1. Sr2CoO4(101) surface [I4/mmm], terminated by half a layer of Sr, with O beneath: r²SCAN avg. surface energy γs 1.18 J m⁻², mean direction-averaged surface stress (tensile positive) 1.0 N/m
2. MgAl2O4 spinel [Fd-3m], (100) surface, ending in half a plane of Mg over 2 O: r²SCAN avg. surface energy γs 1.51 J m⁻², energy of occupied surface states above the valence band maximum 0.63 eV, energy separation of unfilled surface states below the conduction-band bottom 1.02 eV, mean direction-averaged surface stress (tensile positive) 2.8 N/m [expt.: MgAl2O4 (spinel, Fd-3m): mean surface energy 1.8 J/m² (surface enthalpy, average over faces, derived indirectly, oxide melt solution calorimetry)]
3. Ag6SiO4(SO4) [I41/amd], (101) surface, ending in O over 2 Ag, 2 O and SiO and, on the other side, ending in O over Ag: r²SCAN avg. surface energy γs 0.57 J m⁻², mean direction-averaged surface stress (tensile positive) 1.1 N/m
4. SrNi2Sn2(001) surface [P4/nmm], Sr-terminated, with Sn beneath and, on the other side, Ni-terminated, with 2 Sn beneath: r²SCAN avg. surface energy γs 1.08 J m⁻², mean direction-averaged surface stress (tensile positive) -0.1 N/m
5. V5Mo2(100) surface [C2/m], V-terminated, with Mo, V and V beneath and, on the other side, Mo-terminated, with V and V beneath: r²SCAN avg. surface energy γs 2.98 J m⁻², mean direction-averaged surface stress (tensile positive) 2.4 N/m
6. Y4PdAu3(001) surface [Pmm2], Y-terminated, with Au and Pd beneath and, on the other side, Y-terminated, with Au and Au beneath: r²SCAN avg. surface energy γs 1.03 J m⁻², mean direction-averaged surface stress (tensile positive) 0.8 N/m
7. Cu2HgGeTe3S(100) surface [Cm], terminated by 3 Te, with S beneath and, on the other side, Hg-terminated, with Cu2Ge beneath: r2SCAN+rVV10 avg. surface energy γs 0.48 J m⁻², mean direction-averaged surface stress (tensile positive) 0.3 N/m
8. Y2FeCoGe2C(100) surface [Cm], terminated by half a layer of Y, with Ge and Co beneath and, on the other side, terminated by half a layer of Y, with C, Y, Ge and Fe beneath: r²SCAN avg. surface energy γs 1.89 J m⁻², mean direction-averaged surface stress (tensile positive) 1.0 N/m
9. Cu2InGaTe4(110) surface [I-4], Te-terminated, with CuGa beneath and, on the other side, CuInTe2-terminated, with Te beneath: r2SCAN+rVV10 avg. surface energy γs 0.48 J m⁻², mean direction-averaged surface stress (tensile positive) 0.3 N/m
10. NbRh2(001) surface [Cmmm], Nb2Rh-terminated, with 3 Rh beneath and, on the other side, terminated by 3 Rh, with Nb2Rh beneath: r²SCAN avg. surface energy γs 2.79 J m⁻², mean direction-averaged surface stress (tensile positive) 2.2 N/m
11. Heusler Fe2VSi(100) surface, terminated by 2 Fe, with VSi beneath and, on the other side, VSi-terminated, with 2 Fe beneath: r²SCAN avg. surface energy γs 2.74 J m⁻², mean direction-averaged surface stress (tensile positive) 3.3 N/m
12. YbAl2Ge2 [P-3m1], (10-10) surface, ending in Yb over AlGe and, on the other side, ending in AlGe over AlGe: r²SCAN avg. surface energy γs 1.14 J m⁻², mean direction-averaged surface stress (tensile positive) 0.7 N/m
13. V3MoO6(01-12) surface [R3], terminated by 2 O, with VMo beneath and, on the other side, O-terminated, with O and 2 V beneath: r2SCAN+U avg. surface energy γs 1.38 J m⁻², mean direction-averaged surface stress (tensile positive) 0.3 N/m
14. ZnBe2S3(132) surface [Fdd2], ZnBe2S3-terminated, with ZnBe2S3 beneath: r²SCAN avg. surface energy γs 0.62 J m⁻², energy separation of unfilled surface states below the conduction-band bottom 0.24 eV, mean direction-averaged surface stress (tensile positive) 0.4 N/m
15. Sc2Ni [Fd-3m], (111) surface, ending in half a plane of Sc over Ni: r²SCAN avg. surface energy γs 1.47 J m⁻², mean direction-averaged surface stress (tensile positive) 1.5 N/m
16. Sr3Ta4O12(110) surface [Im-3], terminated by 3 O (out of 4 O), with Sr2Ta2O2 beneath and, on the other side, terminated by O (out of 4 O), with SrTa2O2, 4 O and Sr2Ta2O2 beneath: r²SCAN avg. surface energy γs 1.59 J m⁻², mean direction-averaged surface stress (tensile positive) 0.2 N/m
17. TiW3(110) surface [P4/mmm], terminated by 2 W, with TiW beneath and, on the other side, TiW-terminated, with 2 W beneath: r²SCAN avg. surface energy γs 3.49 J m⁻², mean direction-averaged surface stress (tensile positive) 1.1 N/m
18. full-Heusler YPd2Sn(100) surface, terminated by 2 Pd, with YSn beneath and, on the other side, YSn-terminated, with 2 Pd beneath: r²SCAN avg. surface energy γs 1.26 J m⁻², mean direction-averaged surface stress (tensile positive) 1.4 N/m
19. Y3Mg3Ir2Ag [P-62m], (11-20) surface, ending in Mg over 2 Y and, on the other side, ending in 2 Mg over Ir2Ag: r²SCAN avg. surface energy γs 1.12 J m⁻², mean direction-averaged surface stress (tensile positive) 1.6 N/m
20. SmRhSi3(101) surface [I4mm], terminated by half a layer of Sm, with Si beneath: r²SCAN avg. surface energy γs 1.41 J m⁻², mean direction-averaged surface stress (tensile positive) 1.6 N/m
21. Cu3Al(110) surface [P4/mmm], CuAl-terminated, with 2 Cu beneath and, on the other side, terminated by 2 Cu, with CuAl beneath: r²SCAN avg. surface energy γs 1.81 J m⁻², mean direction-averaged surface stress (tensile positive) 1.4 N/m
22. terbium iron borate(01-12) surface [R32], O-terminated, with TbBO (out of TbFeB2O2) and O beneath and, on the other side, O-terminated, with FeBO (out of TbFeB2O2), O and O beneath: r2SCAN+U avg. surface energy γs 1.05 J m⁻², energy of occupied surface states above the valence band maximum 0.59 eV, energy separation of unfilled surface states below the conduction-band bottom 0.52 eV, mean direction-averaged surface stress (tensile positive) 0.9 N/m
23. Pd21Ge8(100) surface [I4_1/a], terminated by Pd0.5Ge (out of PdGe), with 2 Pd beneath and, on the other side, terminated by 0.5 Pd (out of PdGe), with Ge beneath: r²SCAN avg. surface energy γs 1.45 J m⁻², mean direction-averaged surface stress (tensile positive) 1.5 N/m
24. half-Heusler VRuSb [F-43m], (111) surface, ending in Sb over Ru and, on the other side, ending in V over Ru: r²SCAN avg. surface energy γs 1.87 J m⁻², mean direction-averaged surface stress (tensile positive) 0.2 N/m